DFT results

With r2SCAN meta-GGA, we obtain for the Zn 2p core level of Ca5Zn2Sn (I4/mcm) (reference: zinc, in space group 194) a core-level binding energy referenced to the Fermi level of 1021.16 eV, a core-level binding energy shift of -0.64 eV, an initial-state core-level shift of -0.31 eV and a core-level shift due to final-state effects of -0.33 eV.
With r2SCAN meta-GGA, we obtain for the B 1s photoelectron line of WC-type ruthenium monoboride (reference: ZrB2, in space group 191) a core-level binding energy referenced to the Fermi level of 187.78 eV, a core-level binding energy shift of -0.12 eV, an initial-state core-level shift of 0.21 eV and a core-level shift due to final-state effects of -0.33 eV.
Calculations on the C 1s core level of Hf3Al3C5 (P63/mmc) (reference: graphite, in space group 194) with r2SCAN meta-GGA yield a core-level binding energy referenced to the Fermi level of 282.16 eV, a core-level binding energy shift of -2.24 eV, an initial-state core-level shift of -1.27 eV and a core-level shift due to final-state effects of -0.97 eV.
Calculations on the La 3d5/2 photoelectron line of LaBi (lanthanum bismuthide) (Fm-3m, no. 225) with HSE06 hybrid DFT yield a core-level binding energy referenced to the Fermi level of 826.76 eV.
With r2SCAN meta-GGA, we obtain for the Sn 3d photoelectron line of Y2Pt2Sn (C2/c, no. 15) (reference: white tin, in space group 141) a core-level binding energy referenced to the Fermi level of 484.79 eV, a core-level binding energy shift of -0.11 eV, an initial-state core-level shift of -0.28 eV and a core-level shift due to final-state effects of 0.17 eV.
With r2SCAN meta-GGA, we obtain for the Sc 2p core level of Sc2HfIr3 (P4/mmm) (reference: scandium, in space group 194) a core-level binding energy referenced to the Fermi level of 398.89 eV, a core-level binding energy shift of 0.59 eV, an initial-state core-level shift of -0.06 eV and a core-level shift due to final-state effects of 0.65 eV.
Calculations on the V 2p core level of Pt2Mo-type VNi2 (Immm) (reference: vanadium, in space group 229) with r2SCAN meta-GGA yield a core-level binding energy referenced to the Fermi level of 512.77 eV, a core-level binding energy shift of 0.67 eV, an initial-state core-level shift of 0.68 eV and a core-level shift due to final-state effects of 0.00 eV.
With r2SCAN meta-GGA, we obtain for the Y 3d core level of La3YIr2 (C2/m) (reference: yttrium, in space group 194) a core-level binding energy referenced to the Fermi level of 156.03 eV, a core-level binding energy shift of 0.23 eV, an initial-state core-level shift of -0.03 eV and a core-level shift due to final-state effects of 0.26 eV.